{"compound": "CsPrHgSe3", "space_group": "Cmcm", "system": "300 K", "method": "r2SCAN+rVV10", "cubic forces at classical thermal displacements percent of harmonic": 23, "four phonon percent of heat carrying phonons scattering": 16, "tunnelling percent of conductivity": 10}
{"compound": "Cs2HgO2", "space_group": "I4/mmm", "system": "300 K", "method": "r2SCAN+rVV10", "cubic forces at classical thermal displacements percent of harmonic": 24, "four phonon percent of heat carrying phonons scattering": 16, "tunnelling percent of conductivity": 9}
{"compound": "ZnCoPdO4", "space_group": "Imma", "system": "300 K", "method": "r2SCAN+U", "cubic forces at classical thermal displacements percent of harmonic": 16, "four phonon percent of heat carrying phonons scattering": 5, "tunnelling percent of conductivity": 1}
{"compound": "Y4C3", "space_group": "I-43d", "system": "600 K", "method": "r²SCAN", "cubic forces at classical thermal displacements percent of harmonic": 20, "four phonon percent of heat carrying phonons scattering": 39, "tunnelling percent of conductivity": 37}